Calculated properties

Zr2As3Se (P4mm, tetragonal) was studied in r²SCAN, where its magnetic moment equals 0.00 μB/formula unit.
Within r²SCAN+U+rVV10, Mn(SO4)2·2H2O (P-1, triclinic) is found to have a total magnetic moment per formula unit of 3.00 μB.
ZnC4O4·2H2O (C2/c) was studied in r²SCAN+rVV10, where its total spin moment equals 0.00 μB/formula unit.
Within r²SCAN, Ca2NiAg (P2/m) (remark: the magnetic order is undecided) is found to have a net magnetic moment of 0.14 μB per formula unit.
Within r²SCAN, Mn2As (P4/nmm, tetragonal) (remark: the magnetic order is undecided) is found to have a total spin moment per formula unit of 0.00 μB.
AlTiTaN4 (I212121, orthorhombic) was studied in r²SCAN, where its net moment equals 0.00 μB/formula unit.
Within r²SCAN, Rh13Pt3 (Amm2, orthorhombic) is found to have a net magnetic moment of 0.00 μB per formula unit.
SrMgCuF8 (Cm, monoclinic) was studied in GGA-PBEsol (remark: another spin order may be lower), where its total magnetic moment equals 1.00 μB per formula unit.